When FeGaIrO6 (P-31c) is calculated with r2SCAN+U, the energy above hull (E_hull) is 88 meV/atom, the mass density is 7.37 g cm⁻³ and the formation enthalpy with spin-orbit coupling is -1.361 eV atom⁻¹.
When CrNi6V (Amm2) is calculated with r²SCAN, the (ρλ)_max (worst transport axis) is 13.6 ×10⁻¹⁶ Ω m² and the spin polarisation of the current is -12 %.
When P42/mnm MgF2(100) on P3121 GeO2(10-11) is calculated with r2SCAN+rVV10, the shortest nearest-neighbor distance across the interface is 1.77 Å.
When Gd2O5Si (C2/c) is calculated with r²SCAN, the ΔE to next VB (same spin) is 0.07 eV.
When Ca4RuO6 (R-3c) is calculated with r2SCAN shifted to the HSE06 gap, the calculated excess of the optical onset over the energy gap is 0.21 eV, the E_onset (direct absorption, α = 10/μm) is 3.07 eV, the absorption coefficient at 589 nm from direct transitions is 0.86 per μm and the maximum theoretical PV efficiency for a 0.5-micrometer-thick absorber (direct absorption only) is 13.3 %.
We ran PBEsol on In4S3Sn (I4/mmm) (remark: without LO-TO splitting) and found that its maximum zone-center phonon frequency (no LO-TO splitting) is 210 cm⁻¹.
We ran r²SCAN on InS6Sc3 (R3) and found that its shear modulus is 35 GPa and its Young's modulus of elasticity is 92 GPa.
When a (201) slab of α-GeMn2O4 is calculated with r2SCAN+U (remark: may be polar), the surface energy σ is 0.98 J m⁻².
We ran r2SCAN shifted to the HSE06 gap on Li3MnCr2S6 (C2/m) and found that its calculated excess of the optical onset over the energy gap is 0.13 eV, its E_onset (direct absorption, α = 10/μm) is 1.76 eV, its absorption coefficient at 589 nm from direct transitions is 7.0 per μm and its maximum theoretical PV efficiency for a 0.5-micrometer-thick absorber (direct absorption only) is 22.9 %.
We ran r2SCAN+rVV10 on CoHf6N4 (Cmcm) and found that its compression modulus is 226 GPa.
We ran r2SCAN+rVV10 on CsAcMnS4 (P21/m) and found that its 5p orbital population per Cs atom (occupied states) is 6.0, its VBM-referenced center of mass of the occupied Cs 5p partial DOS is -7.99 eV, its 3d orbital population per Mn atom (occupied states) is 5.4, its VBM-referenced center of mass of the occupied Mn 3d partial DOS is -3.10 eV, its 6d orbital population per Ac atom (occupied states) is 1.8 and its 5f orbital population per Ac atom (occupied states) is 0.4.
We ran r2SCAN+rVV10 with HSE06 band edges on 4H-type SiC(10−10) with a NiAl(110) overlayer and found that its φBn is 1.69 eV.
We ran r²SCAN on GaLaPtY (Amm2) and found that its N(EF) with SOC is 0.65 per eV per atom.
We ran DD-RSH-CAM on O vacancy in TiSnO3 (P21/m) (site 2e at 0.81 0.25 0.33) and found that its (+/2+) charge transition level above the VBM is 1.43 eV and its (+/2+) charge transition level below the CBM is 2.28 eV.
When Ge4Ir3La2Sc (P-4m2) is calculated with r²SCAN (remark: metallic, and in good metals electrons carry most of the heat), the K/G is 3.15, the longitudinal wave speed cL is 4.34 km s⁻¹, the transverse sound velocity is 2.05 km s⁻¹, the mean sound speed is 2.31 km s⁻¹, the Debye temperature θD is 254 K and the minimum phonon thermal conductivity is 0.64 W/m·K.
We ran HSE06 on K2MnF5 (C2/c) and found that its size of the largest magnetic moment inside any manganese atomic sphere is 3.29 μB.